Formula	Space group	Functional	Result
Pt$_2$SeS	P4/mmm	BEEF-vdW	unit cell volume 71.12 Å³; number of atoms in the cell 4; volume per atom 17.78 Å³
AcZn$_3$N$_3$	P6$_3$/m	r2SCAN	unit-cell volume 214.3 Å³; number of atoms in the cell 14
Be3N2	P63/mmc	PET-OMat-S (machine-learned potential)	cell volume V (Z = 2) 68.93 Å³
AuCuAl$_4$	I422	PBEsol	cell volume V (12 atoms) 191.8 Å³
ZnMoN$_2$	P-6m2	r2SCAN	unit cell volume 159.9 Å³; number of atoms in the cell 16
AsSbSTe$_2$	C2/m	PBE+D3(BJ)	conventional cell volume 537.5 Å³; number of formula units Z 4
Hf$_2$OsTe$_2$	R3m	r2SCAN+rVV10	volume of the conventional unit cell (hexagonal axes) 387.0 Å³; number of atoms in the cell 15; volume per atom 25.80 Å³
CaIrSi$_3$	I4mm	PBE	volume of the unit cell (Z = 2) 176.0 Å³
VZr$_2$CN$_2$	P3m1	PBE	volume of the unit cell 67.44 Å³; number of atoms in the cell 6
InGa$_3$O$_6$	P-1	HSE06	conventional cell volume (20 atoms) 228.6 Å³; volume per atom 11.43 Å³
AgAu$_9$In$_2$	P4/mmm	r2SCAN	volume of the unit cell 216.8 Å³; number of atoms in the cell 12; volume per atom 18.07 Å³
ZnTiF$_6$	Fm-3m	vdW-DF	cell volume 502.6 Å³; number of atoms in the cell 32; volume per atom 15.71 Å³